## TaNb₂VN₄ (Pmm2)
HSEsol+SOC results
cell volume V (Z = 1): 79.61 Å³

## MgHfZn (I4mm)
OFR2 results
cell volume V (Z = 2): 110.3 Å³
volume per atom: 18.38 Å³

## Ti₂NbFe₂Pd (I4/mmm)
DFT (PBEsol) results
cell volume V (Z = 4): 328.3 Å³

## Mg₃AuAg₂ (P4/mmm)
hybrid DFT (HSE06) results
cell volume V (6 atoms): 109.4 Å³